PBE+D3(BJ) run on WMoS3Se (Pm) finished: unit cell volume (12 atoms) = 215.5 Å³